[r²SCAN+rVV10] Cs2AgScCl6 in Fm-3m, No. 225: electrons per atom (filled shells, Cs 5p) = 6.0, band centre from the valence band top (filled shells, Cs 5p) = -6.63 eV, electrons per atom (filled shells, Ag 4d) = 9.9, band centre from the valence band top (filled shells, Ag 4d) = -1.50 eV, electrons per atom (filled shells, Sc 3d) = 1.5, electrons per atom (filled shells, Cl 3p) = 5.6
[DFT-LDA] rock-salt AgBr: elastic constant C33 = 96.3 GPa, elastic constant C44 = 7.4 GPa, elastic constant C66 = 7.4 GPa [experiment: C44 7.3 GPa (single crystal, 298 K)]
[r2SCAN meta-GGA] Co7Rh3 in C2/m, No. 12: volume = 12.1 Å³ per atom
[r²SCAN+rVV10] In2SnSe in I-42d, No. 122: band centre from the Fermi level (filled shells, Sn 5p) = -2.02 eV, electrons per atom (filled shells, Se 4p) = 4.5, band centre from the Fermi level (filled shells, Se 4p) = -3.47 eV